Q: What does HISS give for ordered Ta0.5Nb0.5BiO5 (space group No. 38)?
A: The unit cell volume is 497.3 Å³ and the number of atoms in the cell is 28.

Q: What does PBEsol+D3 give for Cd2SeTe (space group No. 31)?
A: The unit cell volume is 242.4 Å³ and the number of formula units Z is 2.

Task: estimate the rSCAN result for cubic boron monophosphide.
Answer: unit cell volume (8 atoms) 92.71 Å³

Q: What does optPBE-vdW give for AgPt (space group No. 164)?
A: The unit cell volume (Z = 2) is 66.76 Å³ and the volume per atom is 16.69 Å³.

Task: estimate the r²SCAN+U result for Magnéli phase V8O15.
Answer: unit cell volume (46 atoms) 462.3 Å³

Task: estimate the PBEsol+D3(BJ) result for wurtzite carborundum.
Answer: unit cell volume 41.26 Å³ and number of formula units Z 2

Task: estimate the rVV10 result for PbSb2S2Te2 (space group No. 166).
Answer: unit cell volume (hexagonal axes, 21 atoms) 629.9 Å³

Q: What does r2SCAN give for GaAuCa (space group No. 12)?
A: The unit cell volume (12 atoms) is 257.5 Å³ and the volume per atom is 21.46 Å³.

Task: estimate the r2SCAN result for PtLaSr2 (space group No. 129).
Answer: unit cell volume (8 atoms) 332.2 Å³

Task: estimate the r2SCAN result for Al2Ni3Ti (space group No. 164).
Answer: unit cell volume (12 atoms) 147.1 Å³ and volume per atom 12.26 Å³

Q: What does PBE give for GeSi2O6 (space group No. 21)?
A: The unit cell volume (18 atoms) is 270.6 Å³.

Q: What does r²SCAN+SOC give for Al3AgLa2CaGe2 (space group No. 38)?
A: The unit cell volume (18 atoms) is 409.2 Å³.